- Mg3RhAg2 (P4/mmm): r2SCAN meta-GGA lowest optical phonon at the zone centre (negative if imaginary) 79.04 cm⁻¹, mean linear thermal expansion coefficient at 300 K 16.91 10⁻⁶/K, mean Grüneisen parameter at 300 K 1.813, heat capacity at constant pressure at 300 K 144.78 J/(mol K), entropy at 298.15 K 205.68 J/(mol K)